Formula	Space group	Theory	Result
GaB₃N₄	C2/m	rev-vdW-DF2	unit cell volume (Z = 4) 321.3 Å³
GaAl₆P₇	R3m	PBE	unit cell volume (hexagonal axes, Z = 3) 876.2 Å³